DFT results

With r2SCAN meta-GGA, we obtain for Ti3Mn8Al (space group P3m1, No. 156) a normalized volume derivative of the magnetic moment, (V/M)(dM/dV) of 2.08 and a bulk modulus of elasticity of 73.6 GPa.
Calculations on Na2PbVCl6 (space group R3, No. 146) with r2SCAN+U+rVV10 yield a V atomic magnetic moment μ(V) of 2.51 μB.
With HSE06 hybrid DFT, we obtain for Sr2PtAs2 (space group C2/m, No. 12) a calculated band gap with SOC of 0.00 eV.
With HSE06 hybrid DFT, we obtain for substitutional germanium on the hafnium site in melt-quenched amorphous HfO2 (site average) (remark: this method failed its lab check; a learned potential made the glass) a (+/0) defect level above the top of the valence band of 0.83 eV, a (+/0) defect level below the bottom of the conduction band of 4.79 eV, a (0/-) defect level above the top of the valence band of 3.97 eV, a (0/-) defect level below the bottom of the conduction band of 1.64 eV, a (-/2-) defect level above the top of the valence band of 2.85 eV and a (-/2-) defect level below the bottom of the conduction band of 2.76 eV.